## cubic palladium diselenide (PdSe2) (Pa-3)
rev-vdW-DF2 results
signed distance to the hull of all other phases (positive above): 35 meV/atom
density of states at the Fermi level: 0.58 per eV per atom

## tetragonal Ag2Th2N2TeSe (P4mm)
r²SCAN results
signed distance to the hull of all other phases (positive above): 22 meV/atom